compound, functional, interlayer binding energy [meV Å⁻²], van der Waals gap [angstrom], interface dipole [eV]
vertical InSe/GaS heterostructure of monolayers, r2SCAN+rVV10, 11.9, 3.47, 0.0547
vertical Mg(OH)2/SnS heterostructure of monolayers, r2SCAN+rVV10, 14.9, 2.48, -0.304
vertical MoSeS/MoSSe heterostructure of monolayers, r2SCAN+rVV10, 17.6, 3.49, 0.0711
vertical MoSSe/Mo0.5W0.5Se2 heterostructure of monolayers, r2SCAN+rVV10, 17.5, 3.54, -0.0146
vertical Mo0.25W0.75S2/WSe2 heterostructure of monolayers, r2SCAN+rVV10, 17.7, 3.50, 0.0200
ZrS3 on InSe, r2SCAN+rVV10, 13.87, 3.429, -0.001
vertical HfS2/MoTeSe heterostructure of monolayers, r2SCAN+rVV10, 15.7, 3.38, 0.0587
vertical HfSe3/Bi2Te3 heterostructure of monolayers, r2SCAN+rVV10, 15.1, 3.58, -0.0740
vertical CdI2/Bi2Te3 heterostructure of monolayers, r2SCAN+rVV10, 10.9, 3.74, -0.0725
GaS on MoSTe, r2SCAN+rVV10, 14.8, 3.73, 0.000657
vertical MoTeSe/Mo0.25W0.75S2 heterostructure of monolayers, r2SCAN+rVV10, 17.59, 3.469, 0.018
vertical HfSe2/MoTe2 heterostructure of monolayers, r2SCAN+rVV10, 15.7, 3.65, 0.124